DFT results

r²SCAN+rVV10 run on Rb₂PbI₂F₂ (I4/mmm) finished: conduction-band effective mass = 0.82 m_0
r²SCAN+rVV10 run on CsCeVS4 (P21/m) finished: conduction-band effective mass = 9.50 m_0